Computed values

According to PBEsol, monoclinic ScInTeSe (space group Pm) (1 + 1 superlattice) has a density of 5.696 g/cm³, a mean distance to the nearest neighbour of 2.858 Å, a lattice constant a of 6.837 Å, a lattice constant b of 3.961 Å, a lattice constant c of 8.197 Å and a β of the conventional cell of 105.8 °.

At the r2SCAN level, orthorhombic ScZrNi₂Al₄ (space group Amm2) shows an interband ε2 (0.5 eV) of 21, an interband ε2 (0.75 eV) of 23, an interband ε2 (1 eV) of 31, an interband ε2 (1.25 eV) of 36, an interband ε2 (1.5 eV) of 33 and an interband ε2 (2 eV) of 21.

At the r2SCAN level, tetragonal Mn₂Ni₉As (space group P4/mmm) shows an interband ε2 (0.5 eV) of 49, an interband ε2 (0.75 eV) of 40, an interband ε2 (1 eV) of 40, an interband ε2 (1.25 eV) of 37, an interband ε2 (1.5 eV) of 34 and an interband ε2 (2 eV) of 27.

According to r2SCAN, cubic Mg₃ZnS₄ (space group P4̄3m) (remark: signs depend on the cell's orientation) has a second-harmonic coefficient (d14) of 2.33 pm/V.

At the r2SCAN level, orthorhombic MgHf₂Pt₃ (space group Imma) shows a unscreened plasma energy of free electrons of 4.68 eV, a least unscreened plasma energy over polarisations of 3.98 eV, a lowest plasmon of 13.27 eV, a plasmonic quality −ε1/ε2 at 633 nm of 0.53, a sunlight absorbed by an opaque piece of 39 % and a daylight through a 10 nm film of 44 %.

According to r2SCAN+U+rVV10, trigonal CsYMnBr₆ (space group P312) has an electron mass (in the ab plane) of 1.7 m_e and an electron mass (along c) of 7.6 m_e.

According to r2SCAN+rVV10, lutetium monosulfide (100) on a titanium ditelluride (0001) substrate has a work of separation of 1.17 J/m², a shortest distance across of 3.00 Å and a contact potential of -2.65 eV.

At the r2SCAN with HSE06 band edges level, H at an interstitial site (Hᵢ) in trigonal AlSiO₃ (space group P3̄1m) shows a zero phonon line (electron capture at charge 0) of 3.44 eV, a relaxation energy (electron capture at charge 0) of 1.48 eV, a mean phonon energy (electron capture at charge 0) of 97 meV, a lower bound on the Huang Rhys factor (electron capture at charge 0) of 15.3, a classical barrier to nonradiative capture (electron capture at charge 0) of 0.65 eV and an emission peak if radiative (electron capture at charge 0) of 1.96 eV.

According to r2SCAN, tetragonal Hf₃Rh₂Pd (space group P4/mmm) has a permittivity at 633 nm (ε1) of -5.3 and a permittivity at 633 nm (ε2) of 8.3.

At the r2SCAN level, orthorhombic Y₆Ru₂Cu (space group Immm) shows a mean Bader basin volume (Y) of 21.0 Å³, a mean Bader basin volume (Ru) of 32.4 Å³ and a mean Bader basin volume (Cu) of 34.1 Å³.

According to r2SCAN+rVV10, the (11-1) surface of C2H8Cl2CuN4 (space group C2/c) (ending in 3 N over H2N) has a moment within spheres of topmost atoms (Cu) of 0.47 μB.

At the r2SCAN with HSE06 band edges level, interstitial H in AgCoO2 (space group P63/mmc) (in the growth that favours it most) (remark: further charges may be stable) shows a formation energy with Fermi level at valence band top (charge +1) of 0.37 eV and a formation energy with Fermi level at valence band top (charge 0) of 2.44 eV.